r2SCAN+D4, with independent particles predicts that Ta5C4S2 (R-3m) has a film's extinction coefficient k at 248 nm of 1.94 and a film's refractive index n at 248 nm of 2.69.